First-principles data

strontium hydroxide iodide (Pnma) | r2SCAN (remark: without LO-TO splitting) | top optical phonon: 3771 cm-1
ordered Mg₀.₇₅Zn₀.₂₅O (Pmm2) | PBEsol (remark: without LO-TO splitting) | top optical phonon: 549 cm-1
HgZn₃S₃Se (R3m) | r2SCAN (remark: without LO-TO splitting) | top optical phonon: 302 cm-1
MnNbVSe4 (Cm) | r2SCAN (remark: has imaginary modes; without LO-TO splitting) | top optical phonon: 291 cm-1
Ba2Bi2Si4O13 (C2/c) | r2SCAN (remark: without LO-TO splitting) | top optical phonon: 1067 cm-1
RbClF₂ (R-3m), on the lattice of KClF2 | PBEsol (remark: without LO-TO splitting) | top optical phonon: 481 cm-1
InGaS₃ (Cmc2₁), +0.75% biaxial strain in the (010) plane | PET-OMat-S+D3(BJ) (machine-learned potential) (remark: without LO-TO splitting) | top optical phonon: 372 cm-1
Sc2In3GaN6 (C2/m) | r2SCAN (remark: without LO-TO splitting) | top optical phonon: 624 cm-1
caesium hexafluoroantimonate (Fm-3m) | r2SCAN (remark: without LO-TO splitting) | top optical phonon: 657 cm-1
CdHgSTe (Cm) | Stillinger-Weber (force field) (remark: without LO-TO splitting) | top optical phonon: 344 cm-1
Al₃BC₃ (P6₃/mmc) | r2SCAN (remark: without LO-TO splitting) | top optical phonon: 1658 cm-1
Fe₇Ga (I4/mmm) | HSE06 (remark: without LO-TO splitting) | top optical phonon: 290 cm-1